First-principles data

Interstitial oxygen in Au3ScO6 [P-1, No. 2] (in equilibrium with the host's decomposition products) was studied in r2SCAN with HSE06 band edges (remark: further charges may be stable), where its formation energy in the 0 charge state with the Fermi level at the valence band maximum equals 2.01 eV, its formation energy in the -1 charge state with the Fermi level at the valence band maximum equals 4.08 eV and its formation energy in the -2 charge state with the Fermi level at the valence band maximum equals 6.64 eV.
stannite Cu2CdSiTe4 was studied in AMSET without the carriers' screening of phonons (r2SCAN's bands fitted to HSE06's, with spin-orbit coupling), where its POP share of the total hole scattering rate at 600 K (pure crystal) equals 92 %, its AMSET peak σS² along the most favorable axis divided by σS² along the least favorable axis at equal p-type doping and 600 K equals 1.1, its doping-optimised p-type AMSET power factor along the most favourable axis at 600 K equals 26.2 μW/(cm K²), its electrical conductivity σ computed with AMSET for 10¹⁹ cm⁻³ hole doping at 600 K equals 96 S/cm and its μ_p from AMSET at 600 K and 10¹⁹ holes/cm³ equals 60 cm²/Vs.
Within r2SCAN with HSE06 band edges, Cl on O's site in GeSi3O8 [P3221] (site 6c at 0.06 0.85 0.56) is found to have a donor level (0/+) above E_v of 4.28 eV, a donor level (0/+) below E_c of 2.69 eV, an acceptor level (-/0) above E_v of 4.66 eV and an acceptor level (-/0) below E_c of 2.31 eV.
Within DFT-HSE06, interstitial bismuth in Bi10Mo3O24 [C2, No. 5] (remark: further charges may be stable) is found to have a transition level (3-/-) above E_v of 3.11 eV and a transition level (3-/-) below E_c of 0.70 eV.
LaBS3 [P2_1/m, No. 11] (T = 300 K) was studied in DFT-r2SCAN, where its intragranular κ_lat along the a axis (grain size 100 nm) equals 0.79 W/m-K, its lattice thermal conductivity κ_L of an individual 100 nm crystallite along the b axis equals 1.3 W/m-K and its κ_L along c in a single 100 nm grain equals 0.56 W/m-K.
Within HSE06 + spin-orbit coupling, Tl2SnO3 [Pnma, No. 62] is found to have an intrinsic charge-carrier density (n_i, 900 K) of 3.2e+15 cm^-3.
Within PBE0, the strontium-titanium pair (Sr_{Hf}–Ti_{Hf}) in monoclinic HfO2 is found to have a triple acceptor level (3-/2-) above E_v of 4.80 eV.
Within DFT-r2SCAN, BaAg2CrS4 [I-42m, No. 121] is found to have an energy above the convex hull of 76 meV atom⁻¹, a cohesive energy per atom of 3.83 eV per atom and a ρ of 4.74 g/cm3.
Within r2SCAN+U, BaNi2SiO6 [P1] is found to have a formation energy per atom of -2.1 eV per atom.
SrZrN2 [R-3m, No. 166] was studied in r2SCAN + spin-orbit coupling (remark: The undoped crystal's own electrons and holes change the coefficient by 10 μV/K or more up to 10¹⁸ per cm³ at 600 K and up to 10¹⁹ at 900 K, and the second set's often at heavier doping and lower temperature too. Those values, of which some even have their sign reversed, hang on the gap, and on giving electrons and holes the same relaxation time. r2SCAN usually makes a gap too narrow. HSE06 gives these bands a gap of 1.15 eV), where its relaxation-time-normalized electrical conductivity of the undoped crystal at 300 K equals 1.6e-05 ×10¹⁸ per Ω m s, its relaxation-time-normalized electrical conductivity of the undoped crystal at 600 K equals 0.019 ×10¹⁸ per Ω m s and its relaxation-time-normalized electrical conductivity of the undoped crystal at 900 K equals 0.27 ×10¹⁸ per Ω m s.
Within DFT-r2SCAN, Y2CrAlC [P4/mmm, No. 123] is found to have an Y 4d orbital occupancy per atom of 2.1, a band center ε_4d − E_F of occupied Y states of -2.32 eV, a Cr 3d orbital occupancy per atom of 4.8, a band center ε_3d − E_F of occupied Cr states of -2.38 eV, an Al 3p orbital occupancy per atom of 2.3 and a band center ε_3p − E_F of occupied Al states of -1.79 eV.
In2Sb2S3Se3 [R3m] (-2% biaxial strain in the (0001) plane) was studied in PET-OMat-S+D3(BJ) (machine-learned potential), where its volume per atom equals 24 Å³ per atom.
SrMg2Sb2 (0001) grown on BaO (100) was studied in r2SCAN+rVV10, where its interfacial work of separation equals 0.990 J m⁻², its shortest film–substrate distance equals 2.02 Å and its interfacial dipole equals 2.39 eV.
SrAuSnF7 [Ima2, No. 46] was studied in r2SCAN+rVV10, where its magnetic moment equals 0.0 μ_B/atom.
InPd2SnBi [C2/m, No. 12] was studied in DFT-PBEsol, where its bulk modulus B equals 90 GPa.
CaIrPtAl2 [P4/nmm, No. 129] was studied in DFT-r2SCAN, where its N(E_F) equals 0.36 per eV per atom.